According to r2SCAN meta-GGA, monoclinic Pd$_{7}$Sn$_{3}$ (space group No. 12) has a calculated band gap with spin-orbit coupling of 0.00 eV.
According to r2SCAN meta-GGA, La2Rh3C2 (space group Cm) has a volume of 18.0 Å³/atom.
At the DD-RSH-CAM level, the V$_\text{F}$ defect in tetragonal BaSr$_{2}$F$_{6}$ (space group No. 139) (4d position, fractional coordinates 0, 0.5, 0.25) (remark: further charges may be stable) shows a transition level above valence band (+1/0) of 10.01 eV, a transition level below conduction band (+1/0) of 2.48 eV, a transition level above valence band (0/-1) of 11.36 eV and a transition level below conduction band (0/-1) of 1.12 eV.
According to HSE06 hybrid DFT, triclinic TlCdFe$_{2}$Cl$_{8}$ (space group No. 1) has a calculated band gap of 1.50 eV.